DFT results

- ullmannite-type IrSbSe, (1 0 0)-oriented surface: r2SCAN surface ionization energy 5.1 eV
- cubic AlCuNiMn (F-43m, cubic): r2SCAN colour CIELAB (L*) 73, colour CIELAB (a*) 1, colour CIELAB (b*) 3, colour CIELAB (C*) 4
- Cu2SnSiTe4 (Fmm2): r2SCAN+rVV10 states at Fermi level with spin-orbit coupling 0.01 per eV per atom
- tetragonal Pd2Ta3 (I4/mmm, tetragonal): PBEsol+SOC density of states within about 0.2 eV of the Fermi level 0.701 states/eV per atom